First-principles data

At the r2SCAN level, Co3SbSn5 [P2/m] shows a distance to the convex hull of 101 meV atom⁻¹, a cohesive energy per atom of 3.59 eV/atom, a total density of states (TDOS) at E_F of 0.45 per eV per atom, a bare linear specific-heat coefficient γ_b of 9.54 mJ/(mol K²), a crystal density of 7.70 g/cm³ and a formation energy per atom including spin-orbit coupling of 0.081 eV/atom.
According to r2SCAN, Mg7Ga [P-6m2] has a distance to the convex hull of 37 meV atom⁻¹, a cohesive energy per atom of 1.88 eV/atom, a total density of states (TDOS) at E_F of 0.35 per eV per atom, a bare linear specific-heat coefficient γ_b of 6.56 mJ/(mol K²) and a crystal density of 2.33 g/cm³.
According to r²SCAN+rVV10, PuSe4ThTl2 [P2/m] has a distance to the convex hull of 74 meV atom⁻¹, a cohesive energy per atom of 4.59 eV/atom, a total density of states (TDOS) at E_F of 0.24 per eV per atom, a bare linear specific-heat coefficient γ_b of 4.48 mJ/(mol K²), a crystal density of 8.21 g/cm³ and a formation energy per atom including spin-orbit coupling of -1.333 eV/atom.
At the r2SCAN level, NiRu2Ta3 [Cmmm] shows a distance to the convex hull of 88 meV atom⁻¹, a cohesive energy per atom of 7.15 eV/atom, a total density of states (TDOS) at E_F of 0.54 per eV per atom, a bare linear specific-heat coefficient γ_b of 7.68 mJ/(mol K²), a crystal density of 14.6 g/cm³ and a formation energy per atom including spin-orbit coupling of -0.305 eV/atom.
According to r2SCAN, AgAu2Ga2Y [P-3m1] has a distance to the convex hull of 23 meV atom⁻¹, a cohesive energy per atom of 3.79 eV/atom, a total density of states (TDOS) at E_F of 0.44 per eV per atom, a bare linear specific-heat coefficient γ_b of 6.18 mJ/(mol K²), a crystal density of 10.6 g/cm³ and a formation energy per atom including spin-orbit coupling of -0.551 eV/atom.
According to r2SCAN, Fe3Pd5 [P4/mmm] has a distance to the convex hull of 3 meV atom⁻¹, a cohesive energy per atom of 4.46 eV/atom, a total density of states (TDOS) at E_F of 0.59 per eV per atom, a bare linear specific-heat coefficient γ_b of 11.04 mJ/(mol K²) and a crystal density of 10.35 g/cm³.
At the r2SCAN level, As3HfSc2 [I4/mmm] shows a distance to the convex hull of 9 meV atom⁻¹, a cohesive energy per atom of 5.29 eV/atom, a total density of states (TDOS) at E_F of 0.25 per eV per atom, a bare linear specific-heat coefficient γ_b of 3.60 mJ/(mol K²), a crystal density of 6.78 g/cm³ and a formation energy per atom including spin-orbit coupling of -1.453 eV/atom.
At the r2SCAN level, CGa2Mn6N [Fm-3m] shows a distance to the convex hull of 0.0 meV atom⁻¹, a cohesive energy per atom of 4.06 eV/atom, a total density of states (TDOS) at E_F of 0.28 per eV per atom, a bare linear specific-heat coefficient γ_b of 6.6 mJ/(mol K²) and a crystal density of 6.64 g/cm³.
According to r2SCAN, CuIr2Ni3 [Fddd] has a distance to the convex hull of 56 meV atom⁻¹, a cohesive energy per atom of 5.31 eV/atom, a total density of states (TDOS) at E_F of 0.97 per eV per atom, a bare linear specific-heat coefficient γ_b of 13.80 mJ/(mol K²), a crystal density of 14.31 g/cm³ and a formation energy per atom including spin-orbit coupling of 0.030 eV/atom.
At the r2SCAN level, Rh2Ta [C2/m] shows a distance to the convex hull of 29 meV atom⁻¹, a cohesive energy per atom of 6.88 eV/atom, a total density of states (TDOS) at E_F of 0.64 per eV per atom, a bare linear specific-heat coefficient γ_b of 4.50 mJ/(mol K²), a crystal density of 14.27 g/cm³ and a formation energy per atom including spin-orbit coupling of -0.608 eV/atom.
At the r2SCAN level, Cu3MgSn4Sr2 [P-4m2] shows a distance to the convex hull of 36 meV atom⁻¹, a cohesive energy per atom of 3.38 eV/atom, a total density of states (TDOS) at E_F of 0.37 per eV per atom, a bare linear specific-heat coefficient γ_b of 8.8 mJ/(mol K²), a crystal density of 6.16 g/cm³ and a formation energy per atom including spin-orbit coupling of -0.378 eV/atom.
According to r2SCAN, Ag2Cr3S8Ta [P2221] has a distance to the convex hull of 14 meV atom⁻¹, a cohesive energy per atom of 4.29 eV/atom, a total density of states (TDOS) at E_F of 0.12 per eV per atom, a bare linear specific-heat coefficient γ_b of 4.1 mJ/(mol K²), a crystal density of 4.97 g/cm³ and a formation energy per atom including spin-orbit coupling of -0.875 eV/atom.
At the r2SCAN level, Sc2BiO [P4/nmm] shows a distance to the convex hull of 52 meV atom⁻¹, a cohesive energy per atom of 5.30 eV/atom, a total density of states (TDOS) at E_F of 0.46 per eV per atom, a bare linear specific-heat coefficient γ_b of 4.32 mJ/(mol K²), a crystal density of 6.97 g/cm³ and a formation energy per atom including spin-orbit coupling of -1.986 eV/atom.
According to r2SCAN, CoPd12Pt3 [P4/mmm] has a distance to the convex hull of 21 meV atom⁻¹, a cohesive energy per atom of 4.46 eV/atom, a total density of states (TDOS) at E_F of 1.19 per eV per atom, a bare linear specific-heat coefficient γ_b of 45.0 mJ/(mol K²), a crystal density of 13.45 g/cm³ and a formation energy per atom including spin-orbit coupling of -0.023 eV/atom.
At the r²SCAN+rVV10 level, CsK2P2Pt3 [R-3m] shows a distance to the convex hull of 5 meV atom⁻¹, a cohesive energy per atom of 4.12 eV/atom, a total density of states (TDOS) at E_F of 0.60 per eV per atom, a bare linear specific-heat coefficient γ_b of 11.36 mJ/(mol K²), a crystal density of 7.44 g/cm³ and a formation energy per atom including spin-orbit coupling of -0.583 eV/atom.
At the r2SCAN level, Ge3Y2 [P4/mbm] shows a distance to the convex hull of 79 meV atom⁻¹, a cohesive energy per atom of 4.72 eV/atom, a total density of states (TDOS) at E_F of 0.33 per eV per atom, a bare linear specific-heat coefficient γ_b of 3.85 mJ/(mol K²) and a crystal density of 6.01 g/cm³.